Computed values

DFT (r2SCAN) gives Mn2NiPd9 (P4/mmm) a magnetization of 0.81 T.

r²SCAN+U gives CaUSi2O7 (C2) a magnetization of 0.16 T.